We ran r2SCAN on CaAlF5 (P21/c) and found that its strongest IR peak position is 649 cm^-1, its maximum IR mode intensity is 454 km/mol, its total infrared intensity is 2281 km/mol and its highest polar LO phonon frequency is 766 cm^-1. When rhombohedral Ga3O3(PO4) (R3m) is calculated with r2SCAN, the strongest IR peak position is 1136 cm^-1, the maximum IR mode intensity is 2136 km/mol, the total infrared intensity is 8010 km/mol and the highest polar LO phonon frequency is 1207 cm^-1. When Ruddlesden-Popper distrontium titanate (I4/mmm) is calculated with r2SCAN, the strongest IR peak position is 135 cm^-1, the maximum IR mode intensity is 4272 km/mol, the total infrared intensity is 9953 km/mol and the highest polar LO phonon frequency is 727 cm^-1. We ran r2SCAN on Ca2ZnN2 (I4/mmm) and found that its strongest IR peak position is 293 cm^-1, its maximum IR mode intensity is 1889 km/mol, its total infrared intensity is 4381 km/mol and its highest polar LO phonon frequency is 794 cm^-1. We ran r2SCAN+U and HSE06 on Ta2VO6 (C2/m) and found that its strongest IR peak position is 605 cm^-1, its maximum IR mode intensity is 2655 km/mol, its total infrared intensity is 8763 km/mol and its highest polar LO phonon frequency is 875 cm^-1. When Ba2LaAg5S6 (C2/m) is calculated with r2SCAN, the strongest IR peak position is 168 cm^-1, the maximum IR mode intensity is 1109 km/mol, the total infrared intensity is 4115 km/mol and the highest polar LO phonon frequency is 326 cm^-1. When orthorhombic sodium tetrachlorogallate (P212121) is calculated with r2SCAN+rVV10 and r2SCAN, the strongest IR peak position is 369 cm^-1, the maximum IR mode intensity is 143 km/mol, the total infrared intensity is 777 km/mol and the highest polar LO phonon frequency is 398 cm^-1. We ran r2SCAN on monoclinic Nd4B4O11F2 (C2/c) and found that its strongest IR peak position is 1266 cm^-1, its maximum IR mode intensity is 2929 km/mol, its total infrared intensity is 17857 km/mol and its highest polar LO phonon frequency is 1392 cm^-1. When Mg2SiO4 (P-3m1) is calculated with r2SCAN, the strongest IR peak position is 856 cm^-1, the maximum IR mode intensity is 1101 km/mol, the total infrared intensity is 4160 km/mol and the highest polar LO phonon frequency is 1085 cm^-1. We ran r2SCAN on tetragonal BaSi2P2 (P42mc) and found that its strongest IR peak position is 455 cm^-1, its maximum IR mode intensity is 632 km/mol, its total infrared intensity is 1779 km/mol and its highest polar LO phonon frequency is 480 cm^-1. When monoclinic BaAg2GeSeS3 (Cm) is calculated with r2SCAN+rVV10 and r2SCAN, the strongest IR peak position is 391 cm^-1, the maximum IR mode intensity is 353 km/mol, the total infrared intensity is 1869 km/mol and the highest polar LO phonon frequency is 410 cm^-1. When orthorhombic La3SbO7 (Cmcm) is calculated with r2SCAN, the strongest IR peak position is 240 cm^-1, the maximum IR mode intensity is 1661 km/mol, the total infrared intensity is 9804 km/mol and the highest polar LO phonon frequency is 691 cm^-1. We ran r2SCAN+rVV10 and r2SCAN on tetragonal In2AlAs3 (I-4m2) and found that its strongest IR peak position is 330 cm^-1, its maximum IR mode intensity is 627 km/mol, its total infrared intensity is 1539 km/mol and its highest polar LO phonon frequency is 362 cm^-1. When triclinic Ba7Ta3O15 (P1) is calculated with r2SCAN and HSE06, the strongest IR peak position is 297 cm^-1, the maximum IR mode intensity is 1213 km/mol, the total infrared intensity is 20987 km/mol and the highest polar LO phonon frequency is 804 cm^-1. When ekanite (Ca2ThSi8O20) is calculated with r2SCAN, the strongest IR peak position is 1048 cm^-1, the maximum IR mode intensity is 4667 km/mol, the total infrared intensity is 26570 km/mol and the highest polar LO phonon frequency is 1297 cm^-1. When tetragonal lead zirconate titanate 50/50 (P4mm) is calculated with r2SCAN, the strongest IR peak position is 220 cm^-1, the maximum IR mode intensity is 4677 km/mol, the total infrared intensity is 14202 km/mol and the highest polar LO phonon frequency is 808 cm^-1.